When Y4PS3 [Cmmm] is calculated with DFT-r2SCAN, the ΔE_hull is 1 meV/atom, the cohesive energy is 5.80 eV per atom, the D(EF) is 0.40 per eV per atom, the bare linear specific-heat coefficient γb is 7.52 mJ/(mol K²) and the mass density is 4.64 g/cc.

When rhombohedral Nb-W-Fe compound NbW2Fe9 [R-3m] is calculated with DFT-r2SCAN, the ΔE_hull is 191 meV/atom, the cohesive energy is 5.19 eV per atom, the D(EF) is 0.87 per eV per atom, the bare linear specific-heat coefficient γb is 24.5 mJ/(mol K²), the mass density is 10.29 g/cc and the ΔHf (incl. SOC) is 0.177 eV per atom.

We ran r2SCAN+rVV10 on Sr12P5N2 [C2/m] and found that its ΔE_hull is 57 meV/atom, its cohesive energy is 3.69 eV per atom, its D(EF) is 0.19 per eV per atom, its bare linear specific-heat coefficient γb is 8.6 mJ/(mol K²) and its mass density is 3.46 g/cc.

When orthorhombic lanthanum iridium germanide La2Ir3Ge5 [Ibam] is calculated with DFT-r2SCAN, the ΔE_hull is 0.0 meV/atom, the cohesive energy is 5.70 eV per atom, the D(EF) is 0.36 per eV per atom, the bare linear specific-heat coefficient γb is 8.6 mJ/(mol K²), the mass density is 10.67 g/cc and the ΔHf (incl. SOC) is -0.824 eV per atom.

When Ni8RuRh2 [C2/m] is calculated with DFT-r2SCAN, the ΔE_hull is 41 meV/atom, the cohesive energy is 4.91 eV per atom, the D(EF) is 1.00 per eV per atom, the bare linear specific-heat coefficient γb is 26.0 mJ/(mol K²) and the mass density is 10.1 g/cc.

We ran DFT-r2SCAN on TaFeCoPt [Pmmm] and found that its ΔE_hull is 150 meV/atom, its cohesive energy is 6.06 eV per atom, its D(EF) is 0.29 per eV per atom, its bare linear specific-heat coefficient γb is 2.72 mJ/(mol K²), its mass density is 15.16 g/cc and its ΔHf (incl. SOC) is -0.310 eV per atom.

When rhombohedral Sr-Pd-Pt compound Sr3Pd8Pt [R-3m] is calculated with DFT-r2SCAN, the ΔE_hull is 0.0 meV/atom, the cohesive energy is 4.24 eV per atom, the D(EF) is 0.73 per eV per atom, the bare linear specific-heat coefficient γb is 20.5 mJ/(mol K²), the mass density is 9.39 g/cc and the ΔHf (incl. SOC) is -0.572 eV per atom.

We ran DFT-r2SCAN on tetragonal Y-Hf-Ni compound YHfNi2 [P4/mmm] and found that its ΔE_hull is 54 meV/atom, its cohesive energy is 5.33 eV per atom, its D(EF) is 0.85 per eV per atom, its bare linear specific-heat coefficient γb is 8.00 mJ/(mol K²), its mass density is 9.13 g/cc and its ΔHf (incl. SOC) is -0.389 eV per atom.